Computed values

r²SCAN gives Zr2AcLiN4 in Cmcm a nitrogen 2p occupation number per atom of 4.1 and a centroid of the occupied N 2p PDOS (E_VBM = 0) of -2.16 eV. r²SCAN gives Al3CuHf3Si2 in P-62m a silicon 3p occupation number per atom of 3.0 and an occupied Si 3p band centre relative to E_F of -4.00 eV. r²SCAN gives SnCdLaH in P4/nmm a tin 5s occupation number per atom of 1.5, an occupied Sn 5s band centre relative to E_F of -7.87 eV, a tin 5p occupation number per atom of 3.4, an occupied Sn 5p band centre relative to E_F of -2.71 eV, a hydrogen 1s occupation number per atom of 1.1 and an occupied H 1s band centre relative to E_F of -4.77 eV. r²SCAN gives TiCr2Ag3Se6 in C2/m a silver 4d occupation number per atom of 9.8, an occupied Ag 4d band centre relative to E_F of -4.60 eV, a chromium 3d occupation number per atom of 4.7, an occupied Cr 3d band centre relative to E_F of -2.85 eV, a titanium 3d occupation number per atom of 2.6 and an occupied Ti 3d band centre relative to E_F of -2.45 eV.